With PBE0, we obtain for C on O's site next to F on O's site in bixbyite In2O3 [Ia-3] a metastable E(0/+1) - E$_{VBM}$ of 2.94 eV and a metastable E(-1/0) - E$_{VBM}$ of 2.88 eV.

Calculations on the N$_\text{O}$–V$_\text{La}$ complex in hexagonal lanthanum(III) oxide [No. 164] with HSE06 hybrid DFT yield a metastable E(+2/+3) - E$_{VBM}$ of 1.42 eV, a metastable E$_{CBM}$ - E(+2/+3) of 3.89 eV, a metastable E(-2/-1) - E$_{VBM}$ of 2.78 eV, a metastable E$_{CBM}$ - E(-2/-1) of 2.52 eV, a metastable E(-3/-2) - E$_{VBM}$ of 2.63 eV and a metastable E$_{CBM}$ - E(-3/-2) of 2.68 eV.

With r2SCAN meta-GGA, we obtain for the C$_\text{O}$–La$_\text{Hf}$ complex in monoclinic hafnium dioxide a metastable E(+3/+4) - E$_{VBM}$ of 0.68 eV, a metastable E(+1/+2) - E$_{VBM}$ of 2.21 eV and a metastable E(0/+1) - E$_{VBM}$ of 2.29 eV.